Calculated properties

Compound	Space group	System	measured	Theory	Remark	Result
SrCF	C2/m	-1.5% biaxial strain in the (001) plane	-	G0W0+BSE	-	binding energy of the lowest direct exciton 1.475 eV; energy of the lowest bright exciton 5.761 eV; refractive index at 589 nm with excitons 1.683
Fe2Co5Ir	I4/mmm	-	-	r²SCAN	-	log moment slope with log volume 0.45; hydrostatic bulk modulus 216 GPa
C6H8Ag5N3O11S2	C2/m	-	-	r²SCAN+rVV10	-	electrons per atom (filled shells, Ag 4d) 9.9; band centre from the valence band top (filled shells, Ag 4d) -2.20 eV; electrons per atom (filled shells, C 2p) 2.7; band centre from the valence band top (filled shells, C 2p) -5.60 eV; electrons per atom (filled shells, O 2p) 4.7; band centre from the valence band top (filled shells, O 2p) -4.44 eV
HgSnSe	P3m1	-	-	r²SCAN + spin-orbit coupling	The undoped crystal's own electrons and holes change the coefficient by 10 μV/K or more up to 10²⁰ per cm³ at 300 K, up to 10²¹ at 600 K and up to 10²¹ at 900 K, and the second set's often at heavier doping and lower temperature too. Those values, of which some even have their sign reversed, hang on the overlap, and on giving electrons and holes the same relaxation time. r2SCAN can close a real gap. HSE06 gives these bands no gap	undoped Seebeck coefficient (300 K) -14 μV/K; undoped Seebeck coefficient (600 K) -25 μV/K; undoped Seebeck coefficient (900 K) -33 μV/K
NiGaSn	F-43m	-	-	r²SCAN	-	electrons per atom (filled shells, Ni 3d) 8.9; band centre from the Fermi level (filled shells, Ni 3d) -2.25 eV; electrons per atom (filled shells, Ga 4s) 1.2; band centre from the Fermi level (filled shells, Ga 4s) -6.68 eV; electrons per atom (filled shells, Ga 4p) 2.2; band centre from the Fermi level (filled shells, Ga 4p) -4.00 eV
Zr3S	Cmcm	-	-	r²SCAN	-	nearest neighbours (Zr–S) 2.67 Å
rhombohedral Sb2Te3(0001) on orthorhombic FeP2(010)	-	-	-	r²SCAN+rVV10	-	work of separation 0.35 J/m²; shortest distance across 2.71 Å; interface dipole -0.72 eV
MnSe	R-3m	-	MnSe (Fm-3m): refractive index 3.12 (at 589 nm); MnSe (α, Fm-3m): electronic permittivity 8 (between 0.1 and 1.0 eV, infrared reflectivity dispersion analysis)	r²SCAN shifted to the HSE06 gap	-	refractive index at long wavelengths 2.87; electronic permittivity 8.22; refractive index at 589 nm 3.15; birefringence at long wavelengths 0.017; birefringence at 589 nm 0.008; onset of direct absorption at 1 per μm 2.84 eV
BiIrTe	P213	electrons	-	r²SCAN + spin-orbit coupling	The undoped crystal's own electrons and holes change the coefficient by 10 μV/K or more up to 10¹⁸ per cm³ at 600 K and up to 10¹⁹ at 900 K, and the second set's often at heavier doping and lower temperature too. Those values hang on the gap, and on giving electrons and holes the same relaxation time. r2SCAN usually makes a gap too narrow. HSE06 gives these bands a gap of 0.86 eV	Seebeck coefficient at 900 K (doping 1e+18 per cm³) -7 μV/K; Seebeck coefficient at 900 K (doping 1e+19 per cm³) -227 μV/K; Seebeck coefficient at 900 K (doping 1e+20 per cm³) -342 μV/K; Seebeck coefficient at 900 K (doping 1e+21 per cm³) -173 μV/K
NdPd3S4	Pm-3n	-	-	r²SCAN	-	interband ε2 (3 eV) 9.1; interband ε2 (5 eV) 8.2
MgAlAsTe	R3m	-	-	r²SCAN+rVV10	-	density 3.86 g/cm³; cohesive energy 3.48 eV/atom
MnScInS3	Cmcm	-	-	HSE	-	theoretical band gap 1.65 eV